Task: estimate the r2SCAN result for BeF4K2 (Pnma, #62).
Answer: isochoric heat capacity (50 K) 42.7 J/(mol K), isochoric heat capacity (100 K) 85.4 J/(mol K), isochoric heat capacity (200 K) 123.9 J/(mol K), isochoric heat capacity (298 K) 142.1 J/(mol K), isochoric heat capacity (600 K) 163.1 J/(mol K) and isochoric heat capacity (1000 K) 170.1 J/(mol K)

Q: What does r2SCAN give for YCu2InO4 (P-3m1)?
A: The isochoric heat capacity (50 K) is 39.2 J/(mol K), the isochoric heat capacity (100 K) is 80.0 J/(mol K), the isochoric heat capacity (200 K) is 134.4 J/(mol K), the isochoric heat capacity (298 K) is 161.6 J/(mol K), the isochoric heat capacity (600 K) is 188.0 J/(mol K) and the isochoric heat capacity (1000 K) is 195.2 J/(mol K).

Q: What does r2SCAN+U give for CrF6Fe (R-3, #148)?
A: The isochoric heat capacity (50 K) is 21.6 J/(mol K), the isochoric heat capacity (100 K) is 68.8 J/(mol K), the isochoric heat capacity (200 K) is 132.0 J/(mol K), the isochoric heat capacity (298 K) is 161.6 J/(mol K), the isochoric heat capacity (600 K) is 188.0 J/(mol K) and the isochoric heat capacity (1000 K) is 195.2 J/(mol K).

Task: estimate the r2SCAN+rVV10 result for Cs4I6Sr (R-3c, #167).
Answer: isochoric heat capacity (50 K) 212 J/(mol K), isochoric heat capacity (100 K) 255 J/(mol K), isochoric heat capacity (200 K) 270 J/(mol K), isochoric heat capacity (298 K) 272 J/(mol K), isochoric heat capacity (600 K) 274 J/(mol K) and isochoric heat capacity (1000 K) 274 J/(mol K)